{"compound": "tetragonal Ba6 H1 O1 Rb2 Sb5", "space_group": "No. 140", "method": "r2SCAN+rVV10", "electron density-of-states effective mass [mₑ]": 4.7, "effective density of states in the conduction band at 300 K [cm^-3]": 2.6e+20, "E_CB2 − E_CB1 [eV]": 0.00, "hole effective mass [mₑ]": 0.67, "hole DOS mass mdh [mₑ]": 1.6, "effective valence band density of states (300 K) [cm^-3]": 5.1e+19}
{"compound": "orthorhombic Cs1 Cu1 Pu1 S3", "space_group": "No. 63", "method": "r2SCAN+rVV10", "electron density-of-states effective mass [mₑ]": 6.4, "effective density of states in the conduction band at 300 K [cm^-3]": 4.1e+20, "CB1–CB2 separation within the CBM spin channel [eV]": 0.00, "exchange splitting between the conduction band minima of the two spin channels [eV]": 1.32, "hole effective mass [mₑ]": 2.4, "hole DOS mass mdh [mₑ]": 2.5}
{"compound": "trigonal Mo1 S4 Se4 W3", "space_group": "No. 156", "method": "r2SCAN+rVV10", "electron density-of-states effective mass [mₑ]": 1.2, "effective density of states in the conduction band at 300 K [cm^-3]": 3.5e+19, "E_CB2 − E_CB1 [eV]": 0.32, "hole effective mass [mₑ]": 0.98, "hole DOS mass mdh [mₑ]": 0.92, "effective valence band density of states (300 K) [cm^-3]": 2.2e+19}
{"compound": "tetragonal Br4 Cl2 Cs2 Mn1", "space_group": "No. 139", "method": "r2SCAN+U+rVV10", "electron density-of-states effective mass [mₑ]": 1.4, "effective density of states in the conduction band at 300 K [cm^-3]": 4e+19, "CB1–CB2 separation within the CBM spin channel [eV]": 0.16, "hole effective mass [mₑ]": 1.2, "hole DOS mass mdh [mₑ]": 2.6, "effective valence band density of states (300 K) [cm^-3]": 1.1e+20}
{"compound": "hexagonal LaBr3", "space_group": "P63/m", "method": "r2SCAN+rVV10", "electron density-of-states effective mass [mₑ]": 23, "effective density of states in the conduction band at 300 K [cm^-3]": 2.8e+21, "E_CB2 − E_CB1 [eV]": 0.00, "hole effective mass [mₑ]": 2.1, "hole DOS mass mdh [mₑ]": 4.6, "effective valence band density of states (300 K) [cm^-3]": 2.4e+20}
{"compound": "Gd3MgAlS7", "space_group": "P63", "method": "r2SCAN meta-GGA", "electron density-of-states effective mass [mₑ]": 19, "effective density of states in the conduction band at 300 K [cm^-3]": 2e+21, "CB1–CB2 separation within the CBM spin channel [eV]": 0.00, "hole effective mass [mₑ]": 1.1, "hole DOS mass mdh [mₑ]": 1.6, "effective valence band density of states (300 K) [cm^-3]": 5.1e+19}
{"compound": "monoclinic Li1 Na3 Np2 Se6", "space_group": "No. 12", "method": "r2SCAN+rVV10", "electron density-of-states effective mass [mₑ]": 21, "effective density of states in the conduction band at 300 K [cm^-3]": 2.4e+21, "CB1–CB2 separation within the CBM spin channel [eV]": 0.05, "hole effective mass [mₑ]": 10, "hole DOS mass mdh [mₑ]": 6.0, "effective valence band density of states (300 K) [cm^-3]": 3.7e+20}
{"compound": "orthorhombic Ir1 S1 Sb1", "space_group": "No. 29", "method": "r2SCAN meta-GGA", "electron density-of-states effective mass [mₑ]": 0.68, "effective density of states in the conduction band at 300 K [cm^-3]": 1.4e+19, "E_CB2 − E_CB1 [eV]": 0.50, "hole effective mass [mₑ]": 0.72, "hole DOS mass mdh [mₑ]": 1.9, "effective valence band density of states (300 K) [cm^-3]": 6.6e+19}
{"compound": "double perovskite Sr2YbRuO6", "method": "r2SCAN meta-GGA", "electron density-of-states effective mass [mₑ]": 17, "effective density of states in the conduction band at 300 K [cm^-3]": 1.8e+21, "CB1–CB2 separation within the CBM spin channel [eV]": 0.00, "hole effective mass [mₑ]": 14, "hole DOS mass mdh [mₑ]": 18, "effective valence band density of states (300 K) [cm^-3]": 2e+21}
{"compound": "rhombohedral O12 Re1 Y6", "space_group": "No. 148", "method": "r2SCAN meta-GGA", "electron density-of-states effective mass [mₑ]": 5.6, "effective density of states in the conduction band at 300 K [cm^-3]": 3.3e+20, "CB1–CB2 separation within the CBM spin channel [eV]": 0.00, "exchange splitting between the conduction band minima of the two spin channels [eV]": 0.33, "hole effective mass [mₑ]": 13, "hole DOS mass mdh [mₑ]": 13}
{"compound": "triclinic Al1 Ca2 F1 O9 Si2 Ti1", "space_group": "No. 1", "method": "r2SCAN meta-GGA", "electron density-of-states effective mass [mₑ]": 10, "effective density of states in the conduction band at 300 K [cm^-3]": 7.9e+20, "E_CB2 − E_CB1 [eV]": 0.36, "hole effective mass [mₑ]": 5.2, "hole DOS mass mdh [mₑ]": 9.0, "effective valence band density of states (300 K) [cm^-3]": 6.7e+20}
{"compound": "monoclinic Mg1 Na2 Te4 Th1", "space_group": "No. 10", "method": "r2SCAN+rVV10", "electron density-of-states effective mass [mₑ]": 1.2, "effective density of states in the conduction band at 300 K [cm^-3]": 3.3e+19, "E_CB2 − E_CB1 [eV]": 1.00, "hole effective mass [mₑ]": 0.89, "hole DOS mass mdh [mₑ]": 1.8, "effective valence band density of states (300 K) [cm^-3]": 6e+19}
{"compound": "tetragonal Bi1 Cs2 O4 Tl1", "space_group": "No. 82", "method": "r2SCAN meta-GGA", "electron density-of-states effective mass [mₑ]": 1.9, "effective density of states in the conduction band at 300 K [cm^-3]": 6.7e+19, "E_CB2 − E_CB1 [eV]": 1.91, "hole effective mass [mₑ]": 1.1, "hole DOS mass mdh [mₑ]": 1.2, "effective valence band density of states (300 K) [cm^-3]": 3.4e+19}
{"compound": "rhombohedral potassium iodate (KIO3)", "space_group": "No. 146", "method": "r2SCAN meta-GGA", "electron density-of-states effective mass [mₑ]": 1.2, "effective density of states in the conduction band at 300 K [cm^-3]": 3.1e+19, "E_CB2 − E_CB1 [eV]": 0.00, "hole effective mass [mₑ]": 1.4, "hole DOS mass mdh [mₑ]": 1.3, "effective valence band density of states (300 K) [cm^-3]": 3.9e+19}
{"compound": "tetragonal Al2 Ge1 Se1", "space_group": "No. 122", "method": "r2SCAN meta-GGA", "electron density-of-states effective mass [mₑ]": 0.61, "effective density of states in the conduction band at 300 K [cm^-3]": 1.2e+19, "E_CB2 − E_CB1 [eV]": 0.00, "hole effective mass [mₑ]": 0.56, "hole DOS mass mdh [mₑ]": 2.1, "effective valence band density of states (300 K) [cm^-3]": 7.6e+19}
{"compound": "trigonal Al3 Ca3 O14 Sb1 Si2", "space_group": "No. 150", "method": "r2SCAN meta-GGA", "electron density-of-states effective mass [mₑ]": 0.52, "effective density of states in the conduction band at 300 K [cm^-3]": 9.5e+18, "E_CB2 − E_CB1 [eV]": 2.21, "hole effective mass [mₑ]": 7.7, "hole DOS mass mdh [mₑ]": 9.7, "effective valence band density of states (300 K) [cm^-3]": 7.6e+20}
{"compound": "ScSnF7", "space_group": "P21/c", "method": "r2SCAN meta-GGA", "electron density-of-states effective mass [mₑ]": 1.2, "effective density of states in the conduction band at 300 K [cm^-3]": 3.3e+19, "E_CB2 − E_CB1 [eV]": 0.17, "hole DOS mass mdh [mₑ]": 28, "effective valence band density of states (300 K) [cm^-3]": 3.6e+21, "energy separation ΔE to the next valence band [eV]": 0.00}
{"compound": "monoclinic Np1 Pu2 Rb2 Se6", "space_group": "No. 12", "method": "r2SCAN+rVV10", "electron density-of-states effective mass [mₑ]": 9.1, "effective density of states in the conduction band at 300 K [cm^-3]": 6.9e+20, "CB1–CB2 separation within the CBM spin channel [eV]": 0.00, "exchange splitting between the conduction band minima of the two spin channels [eV]": 0.95, "hole effective mass [mₑ]": 18, "hole DOS mass mdh [mₑ]": 12}
{"compound": "rhombohedral B2 Na2 O6 Sn1", "space_group": "No. 148", "method": "r2SCAN meta-GGA", "electron density-of-states effective mass [mₑ]": 0.52, "effective density of states in the conduction band at 300 K [cm^-3]": 9.3e+18, "E_CB2 − E_CB1 [eV]": 2.40, "hole effective mass [mₑ]": 4.8, "hole DOS mass mdh [mₑ]": 9.9, "effective valence band density of states (300 K) [cm^-3]": 7.8e+20}
{"compound": "tetragonal Cs1 Na2 P1 Se4", "space_group": "No. 121", "method": "r2SCAN+rVV10", "electron density-of-states effective mass [mₑ]": 0.73, "effective density of states in the conduction band at 300 K [cm^-3]": 1.6e+19, "E_CB2 − E_CB1 [eV]": 1.93, "hole effective mass [mₑ]": 2.1, "hole DOS mass mdh [mₑ]": 2.6, "effective valence band density of states (300 K) [cm^-3]": 1.1e+20}
{"compound": "LaBiO2S", "space_group": "P21/m", "method": "r2SCAN meta-GGA", "electron density-of-states effective mass [mₑ]": 3.3, "effective density of states in the conduction band at 300 K [cm^-3]": 1.5e+20, "E_CB2 − E_CB1 [eV]": 0.24, "hole effective mass [mₑ]": 1.2, "hole DOS mass mdh [mₑ]": 2.3, "effective valence band density of states (300 K) [cm^-3]": 8.6e+19}
{"compound": "monoclinic Al1 Ca2 O5 V1", "space_group": "No. 8", "method": "r2SCAN+U", "electron density-of-states effective mass [mₑ]": 8.7, "effective density of states in the conduction band at 300 K [cm^-3]": 6.5e+20, "CB1–CB2 separation within the CBM spin channel [eV]": 0.04, "hole effective mass [mₑ]": 4.4, "hole DOS mass mdh [mₑ]": 8.2, "effective valence band density of states (300 K) [cm^-3]": 5.9e+20}
{"compound": "tetragonal Ba1 K1 O4 Pu1", "space_group": "No. 107", "method": "r2SCAN meta-GGA", "electron density-of-states effective mass [mₑ]": 13, "effective density of states in the conduction band at 300 K [cm^-3]": 1.2e+21, "CB1–CB2 separation within the CBM spin channel [eV]": 0.18, "hole effective mass [mₑ]": 4.2, "hole DOS mass mdh [mₑ]": 5.3, "effective valence band density of states (300 K) [cm^-3]": 3e+20}
{"compound": "Rb3TaTeSe3", "space_group": "R3m", "method": "r2SCAN+rVV10", "electron density-of-states effective mass [mₑ]": 2.1, "effective density of states in the conduction band at 300 K [cm^-3]": 7.7e+19, "E_CB2 − E_CB1 [eV]": 0.00, "hole effective mass [mₑ]": 2.2, "hole DOS mass mdh [mₑ]": 2.9, "effective valence band density of states (300 K) [cm^-3]": 1.2e+20}
{"compound": "tetragonal Al1 Cl1 H4 Na2 O4", "space_group": "No. 129", "method": "r2SCAN meta-GGA", "electron density-of-states effective mass [mₑ]": 0.46, "effective density of states in the conduction band at 300 K [cm^-3]": 8e+18, "E_CB2 − E_CB1 [eV]": 1.94, "hole effective mass [mₑ]": 4.1, "hole DOS mass mdh [mₑ]": 5.3, "effective valence band density of states (300 K) [cm^-3]": 3e+20}
{"compound": "Li2BaV2O7", "space_group": "R32", "method": "r2SCAN meta-GGA", "electron density-of-states effective mass [mₑ]": 6.1, "effective density of states in the conduction band at 300 K [cm^-3]": 3.8e+20, "E_CB2 − E_CB1 [eV]": 0.00, "hole effective mass [mₑ]": 7.7, "hole DOS mass mdh [mₑ]": 14, "effective valence band density of states (300 K) [cm^-3]": 1.3e+21}
{"compound": "Cu2HfSeS2", "space_group": "C2/m", "method": "r2SCAN meta-GGA", "electron density-of-states effective mass [mₑ]": 0.93, "effective density of states in the conduction band at 300 K [cm^-3]": 2.2e+19, "E_CB2 − E_CB1 [eV]": 0.61, "hole effective mass [mₑ]": 1.4, "hole DOS mass mdh [mₑ]": 3.5, "effective valence band density of states (300 K) [cm^-3]": 1.7e+20}
{"compound": "orthorhombic europous iodide (EuI2)", "space_group": "No. 61", "method": "r2SCAN+rVV10", "electron density-of-states effective mass [mₑ]": 1.7, "effective density of states in the conduction band at 300 K [cm^-3]": 5.4e+19, "CB1–CB2 separation within the CBM spin channel [eV]": 0.00, "exchange splitting between the conduction band minima of the two spin channels [eV]": 0.56, "hole DOS mass mdh [mₑ]": 29, "effective valence band density of states (300 K) [cm^-3]": 3.9e+21}
{"compound": "CdCrO4", "space_group": "C2/m", "method": "r2SCAN meta-GGA", "electron density-of-states effective mass [mₑ]": 3.7, "effective density of states in the conduction band at 300 K [cm^-3]": 1.8e+20, "E_CB2 − E_CB1 [eV]": 0.13, "hole effective mass [mₑ]": 4.5, "hole DOS mass mdh [mₑ]": 4.5, "effective valence band density of states (300 K) [cm^-3]": 2.4e+20}
{"compound": "orthorhombic Dy1 Nd1 S3", "space_group": "No. 62", "method": "r2SCAN meta-GGA", "electron density-of-states effective mass [mₑ]": 0.39, "effective density of states in the conduction band at 300 K [cm^-3]": 6.1e+18, "E_CB2 − E_CB1 [eV]": 0.62, "hole effective mass [mₑ]": 0.96, "hole DOS mass mdh [mₑ]": 1.8, "effective valence band density of states (300 K) [cm^-3]": 6e+19}
{"compound": "tetragonal Cu1 O1 P1 U1", "space_group": "No. 129", "method": "r2SCAN meta-GGA", "electron density-of-states effective mass [mₑ]": 2.7, "effective density of states in the conduction band at 300 K [cm^-3]": 1.1e+20, "CB1–CB2 separation within the CBM spin channel [eV]": 0.00, "hole effective mass [mₑ]": 1.9, "hole DOS mass mdh [mₑ]": 3.3, "effective valence band density of states (300 K) [cm^-3]": 1.5e+20}
{"compound": "monoclinic Ce1 Cl2 Cs2 I4", "space_group": "No. 12", "method": "r2SCAN+rVV10", "electron density-of-states effective mass [mₑ]": 34, "effective density of states in the conduction band at 300 K [cm^-3]": 5.1e+21, "E_CB2 − E_CB1 [eV]": 0.13, "hole effective mass [mₑ]": 1.9, "hole DOS mass mdh [mₑ]": 5.5, "effective valence band density of states (300 K) [cm^-3]": 3.2e+20}